Simulation summary

Bi4Au3Ce3 (I-43d), T/K = 600
functional: r2SCAN+rVV10
isotopically pure lattice thermal conductivity: 0.77 W/(m K)
isochoric heat capacity: 1.53 MJ/(m³ K)
heat capacity weighted anharmonic linewidth percent of frequency: 3.8
cubic forces at classical thermal displacements percent of harmonic: 29